DFT results

MnFeRuAs (F-43m) by r²SCAN → bulk modulus K 175 GPa
NbPt2Ni (I4/mmm), on the lattice of HfPt2Ni by PET-OMat-S (machine-learned potential) → bulk modulus K 195 GPa
Fe3Se4S2 (Pm, #6) by r²SCAN → bulk modulus K 132 GPa
Fe6CoAl (P4/mmm) by EAM (force field) → bulk modulus K 165 GPa
TaNb2Mn8Al (P3m1, #156) by r²SCAN → bulk modulus K 98 GPa
Ti7Ga2O6 (C2/m, #12) by PET-OMat-S (machine-learned potential) → bulk modulus K 160 GPa
hcp lithium metal by HSE06 → bulk modulus K 13 GPa [experimental value: Li (phase not stated): bulk modulus = 11.6 GPa (measurement temperature between 1 and 300 K)]
Yb3PbO (Pm-3m, #221) by r²SCAN → bulk modulus K 66 GPa
cubic potassium bismuthide by r2SCAN+rVV10 → bulk modulus K 14 GPa
Nb5AlSn2 (I4/mcm, #140) by r²SCAN → bulk modulus K 165 GPa
taaffeite (Mg3BeAl8O16) by r²SCAN → bulk modulus K 204 GPa
BaNiIrAs2 (I-4m2, #119) by r²SCAN → bulk modulus K 79 GPa